Simulation summary

NbPd2Te3 in P21/m
functional: r2SCAN+rVV10
E_above_hull: 13 meV per atom
cohesive energy: 4.33 eV/atom
density of states at the Fermi level: 0.47 per eV per atom
band value of the electronic specific heat coefficient: 6.66 mJ/(mol K²)
density ρ: 7.75 g/cm³
formation energy with SOC: -0.464 eV/atom

BaSrRhO₄ in I4mm
functional: DFT (r2SCAN)
E_above_hull: 32 meV per atom
cohesive energy: 5.12 eV/atom
density of states at the Fermi level: 0.34 per eV per atom
band value of the electronic specific heat coefficient: 5.67 mJ/(mol K²)
density ρ: 6.43 g/cm³

BaCaFeF₇ in P2/c
functional: r2SCAN+U
constant-volume heat capacity at 50 K: 49 J/(mol K)
constant-volume heat capacity at 100 K: 114 J/(mol K)
constant-volume heat capacity at 200 K: 187 J/(mol K)
constant-volume heat capacity at 298 K: 216 J/(mol K)
constant-volume heat capacity at 600 K: 240 J/(mol K)
constant-volume heat capacity at 1000 K: 246 J/(mol K)

In₃Ga in P4/mmm
functional: DFT (r2SCAN)
cohesive energy: 2.45 eV/atom
density of states at the Fermi level: 0.44 per eV per atom
band value of the electronic specific heat coefficient: 4.20 mJ/(mol K²)
density ρ: 7.09 g/cm³

Ti6WAl3 in P21/m
functional: DFT (r2SCAN)
E_above_hull: 28 meV per atom
cohesive energy: 4.98 eV/atom
density of states at the Fermi level: 0.62 per eV per atom
band value of the electronic specific heat coefficient: 14.6 mJ/(mol K²)
density ρ: 5.59 g/cm³
formation energy with SOC: -0.292 eV/atom

orthorhombic MnAl₆
functional: PBEsol+DMFT at 600 K with a fixed double counting
magnetic-ion character at the poorer band edge in DMFT, set to 0 if gapless or if a wide band determines the gap: 0.00 %
electronic heat capacity coefficient by DMFT: 5.81 mJ/(mol K²)

A15 Cr₃Si
functional: DFT (r2SCAN)
vib. entropy (50 K): 1.2 J/(mol K)
vib. entropy (100 K): 12.4 J/(mol K)
vib. entropy (200 K): 48.4 J/(mol K)
vib. entropy (298 K): 79.6 J/(mol K)
vib. entropy (600 K): 143.2 J/(mol K)
vib. entropy (1000 K): 192.8 J/(mol K)
observed: standard entropy 86.3 J/(mol K) (298 K)

Co₈RuS₈ in Fm3̄m
functional: DFT (r2SCAN)
constant-volume heat capacity at 50 K: 41 J/(mol K)
constant-volume heat capacity at 100 K: 153 J/(mol K)
constant-volume heat capacity at 200 K: 303 J/(mol K)
constant-volume heat capacity at 298 K: 360 J/(mol K)
constant-volume heat capacity at 600 K: 406 J/(mol K)
constant-volume heat capacity at 1000 K: 418 J/(mol K)

Zr₂TiAu in P4₂/mmc
functional: PBEsol+DMFT
electronic specific heat coefficient: 13.212 mJ/(mol K²)

V4Ru8Ga3Si in Pmmm
functional: PBEsol+DMFT
electronic specific heat coefficient: 18.83 mJ/(mol K²)

Ho₆CoTe₂ in P6̄2m
functional: r2SCAN+rVV10
density of states at the Fermi level: 0.82 per eV per atom
band value of the electronic specific heat coefficient: 17.46 mJ/(mol K²)
density ρ: 9.47 g/cm³
net non-4f magnetic moment: 2.06 μB per formula unit
formation energy with SOC: -0.750 eV/atom

BaCu(CO₃)F₂ in P6₃/m
functional: DFT (r2SCAN)
vib. entropy (50 K): 16.8 J/(mol K)
vib. entropy (100 K): 56.0 J/(mol K)
vib. entropy (200 K): 128.0 J/(mol K)
vib. entropy (298 K): 182.4 J/(mol K)
vib. entropy (600 K): 295.2 J/(mol K)
vib. entropy (1000 K): 388.8 J/(mol K)

HfNi₄Al in F4̄3m
functional: DFT (r2SCAN)
E_above_hull: 75 meV per atom
cohesive energy: 5.25 eV/atom
density of states at the Fermi level: 0.61 per eV per atom
band value of the electronic specific heat coefficient: 8.58 mJ/(mol K²)
density ρ: 9.69 g/cm³
formation energy with SOC: -0.485 eV/atom

YIrGa₄Al in P4/mmm
functional: DFT (r2SCAN)
E_above_hull: 92 meV per atom
cohesive energy: 4.32 eV/atom
density of states at the Fermi level: 0.26 per eV per atom
band value of the electronic specific heat coefficient: 4.27 mJ/(mol K²)
density ρ: 7.70 g/cm³
formation energy with SOC: -0.575 eV/atom

D03 FeCo₃
functional: DFT (r2SCAN)
heat capacity at constant pressure (T = 300 K): 94.8 J/(mol K)
gravimetric heat capacity (T = 300 K): 0.408 J/g·K
electronic contribution to the heat capacity: 2.4 J/(mol K)

GaSi23 in Pm-3n
functional: DFT (r2SCAN)
E_above_hull: 132 meV per atom
cohesive energy: 4.46 eV/atom
density of states at the Fermi level: 0.18 per eV per atom
band value of the electronic specific heat coefficient: 10.3 mJ/(mol K²)
density ρ: 2.25 g/cm³

La₂Ni₂Zn in Immm
functional: DFT (r2SCAN)
vib. entropy (50 K): 38.0 J/(mol K)
vib. entropy (100 K): 97.5 J/(mol K)
vib. entropy (200 K): 175.5 J/(mol K)
vib. entropy (298 K): 223.5 J/(mol K)
vib. entropy (600 K): 309.5 J/(mol K)
vib. entropy (1000 K): 373.0 J/(mol K)

La₂Ni₁₂Si₇ in P6̄
functional: DFT (r2SCAN)
E_above_hull: 77 meV per atom
cohesive energy: 5.19 eV/atom
density of states at the Fermi level: 0.42 per eV per atom
band value of the electronic specific heat coefficient: 20.6 mJ/(mol K²)
density ρ: 7.08 g/cm³

MgGaAlO₄ in P4₁22
functional: DFT (r2SCAN)
vib. entropy (50 K): 1.4 J/(mol K)
vib. entropy (100 K): 11.9 J/(mol K)
vib. entropy (200 K): 49.7 J/(mol K)
vib. entropy (298 K): 91.0 J/(mol K)
vib. entropy (600 K): 189.7 J/(mol K)
vib. entropy (1000 K): 273.0 J/(mol K)

Sc₂SbTe in R3̄m, element: Te
functional: r2SCAN+rVV10, harmonic
upper-to-lower edge frequency ratio of the lowest phonon band gap (r2SCAN, 1 if no gap): 1.1
r2SCAN ZPE: 26.8 meV per atom
DFT (r2SCAN) vibrational entropy at T = 298 K: 148.0 J/(mol K)
mean vibration frequency of tellurium atoms with the r²SCAN meta-GGA: 108 cm-1
tellurium mean force constant ⟨F⟩ calculated with r2SCAN: 100 N/m
single-axis r.m.s. atomic displacement √⟨u²⟩ of Te at T = 0 K (r2SCAN meta-GGA): 0.0376 Å

CoPt₃Ni₄ in C2/m
functional: PBEsol+DMFT
electronic specific heat coefficient: 134.88 mJ/(mol K²)

HfIr2 in I41/amd
functional: DFT (r2SCAN)
E_above_hull: 0.0 meV per atom
cohesive energy: 7.79 eV/atom
density of states at the Fermi level: 0.54 per eV per atom
band value of the electronic specific heat coefficient: 3.81 mJ/(mol K²)
density ρ: 19.52 g/cm³
formation energy with SOC: -0.916 eV/atom

YAgHgCd in F4̄3m
functional: DFT (r2SCAN)
E_above_hull: 0.0 meV per atom
cohesive energy: 2.52 eV/atom
density of states at the Fermi level: 0.38 per eV per atom
band value of the electronic specific heat coefficient: 3.56 mJ/(mol K²)
density ρ: 9.76 g/cm³
formation energy with SOC: -0.415 eV/atom

BaCo₂Ge in P6₃/mmc
functional: PBEsol+DMFT
electronic specific heat coefficient: 23.656 mJ/(mol K²)